DFT results

Calculations on a silicon antisite on the sulfur site (SiS) in silicon disulfide (SiS₂) (P2₁/c, #14) (4e Wyckoff site, (x, y, z) = (0.23, 0.61, 0.51)) with r²SCAN+rVV10 with HSE06 band edges (remark: further charges may be stable) yield a (4+/3+) CTL above the VBM of 0.01 eV, a (4+/3+) CTL below the CBM of 4.07 eV, a (3+/2+) CTL above the VBM of 0.27 eV, a (3+/2+) CTL below the CBM of 3.81 eV, a (2+/+) CTL above the VBM of 0.67 eV and a (2+/+) CTL below the CBM of 3.42 eV.